Simulation summary

r²SCAN gives Sm2RuGe2 (C2/m) a number of 4p electrons per germanium atom in filled states of 2.8 and a mean energy of the filled germanium 4p states measured from the Fermi level of -2.75 eV.

r²SCAN+rVV10 with HSE06 band edges predicts that Al on Mg's site in Mg2Sn2As3P (C2) (in the growth that favours it most) has a ΔEf(q = +1) with the Fermi energy at the VBM of -0.40 eV and a ΔEf(q = 0) with the Fermi energy at the VBM of 1.07 eV.

r²SCAN + SOC gives p-type carriers in lithium lanthanum vanadium oxide (LiLa₂VO₆) (P1̄, no. 2) a maximum power factor divided by relaxation time at 300 K of 20 ×10¹⁰ W/(m K² s), a maximum power factor divided by relaxation time at 600 K of 30 ×10¹⁰ W/(m K² s) and a maximum power factor divided by relaxation time at 900 K of 32 ×10¹⁰ W/(m K² s).

r²SCAN predicts that ordered TaW₀.₈Mo₀.₂ (P4/mmm, no. 123) has an elastic stiffness C11 of 375 GPa, an elastic stiffness C12 of 196 GPa, an elastic stiffness C13 of 191 GPa, an elastic stiffness C33 of 369 GPa, an elastic stiffness C44 of 62.7 GPa and an elastic stiffness C66 of 62.8 GPa.

r²SCAN's bands with HSE06's correction to the gap (with spin-orbit coupling) gives rocksaline MgMoN₂ (temperature: 300, doping: 20) a calculated signed energy gap Eg including SOC (negative for overlapping bands) of 1.24 eV.

r²SCAN gives calcium cobalt ruthenium arsenide (CaCoRuAs₂) (I4̄m2, no. 119) a width of the hyperbolic frequency range of 0.00 eV and a mean interband ε″ (800–2500 nm) of 24.

PBEsol predicts that barium molybdate(VI) (BaMoO₄) (Cmcm, no. 63) (remark: doubtful) has a calculated density of 4.414 g/cm³. In experiments on BaMoO4 (scheelite, I41/a), the density is 4.975 g/cm³.

r²SCAN predicts that CaLaPdAg intermetallic (F4̄3m, no. 216) has a Bader volume averaged over Ca sites of 14.5 Å^3, a Bader volume averaged over La sites of 23.5 Å^3, a Bader volume averaged over Pd sites of 31.4 Å^3 and a Bader volume averaged over Ag sites of 29.4 Å^3.

r²SCAN+rVV10 predicts that lithium thallium technetium chloride (LiTlTcCl₆) (P3̄1c, no. 163) has an EFG tensor eigenvalue Vzz for Li of 0.009 ×10²¹ V/m², an asymmetry parameter η of the Li EFG tensor of 0.05, a magnitude of e²qQ/h at the Li site of 0.0089 MHz, a highest nuclear quadrupole resonance frequency of lithium of 0.0045 MHz, an EFG tensor eigenvalue Vzz for Tl of -6.77 ×10²¹ V/m² and an asymmetry parameter η of the Tl EFG tensor of 0.02.

r²SCAN predicts that CaAu intermetallic (Pm3̄m, no. 221) has a cell volume per atom of 23.4 Å³/atom.

r²SCAN gives BaMg2Ag4Al (R-3m) a CIELAB lightness L* of 81, a colour parameter a* of 0.00, a b* (CIELAB color) of -9 and a C*ab of 9.

r²SCAN gives Cs1 Np1 O8 P2 (P3̄, no. 147) (T = 300 K) a κ_lat (grain size 100 nm) of 1.0 W/m-K and a volumetric heat capacity at constant volume of 1.65 MJ/(m³ K).

r²SCAN+rVV10 predicts that HgCdS2 (R3m) has a phonon free energy at 50 K of 27 meV atom⁻¹, a phonon free energy at 100 K of 19 meV atom⁻¹, a phonon free energy at 200 K of -8 meV atom⁻¹, a phonon free energy at 298 K of -46 meV atom⁻¹, a phonon free energy at 600 K of -204 meV atom⁻¹ and a phonon free energy at 1000 K of -474 meV atom⁻¹.

r²SCAN predicts that CaMg₉Ag₃ intermetallic (C2/m, no. 12) has an elastic stiffness C11 of 88.3 GPa, an elastic stiffness C12 of 28.8 GPa, an elastic stiffness C13 of 31.4 GPa, an elastic stiffness C22 of 71.1 GPa, an elastic stiffness C23 of 39.8 GPa and an elastic stiffness C33 of 72.9 GPa.

r²SCAN+D4 gives Bi2 Na2 O2 S1 Se1 (P4mm, no. 99) (ε_[001] = +0.75%, uniaxial) a lowest ω_opt(Γ) (< 0 if imaginary) of -34.41 cm-1, a direction-averaged optical dielectric constant of 7.174 and a mean long-wavelength refractive index of 2.678.

r²SCAN gives C14 ScOs₂ a calculated band gap of 0.00 eV. Experimentally, it has a band gap of 0 eV (C14, a metal, no gap).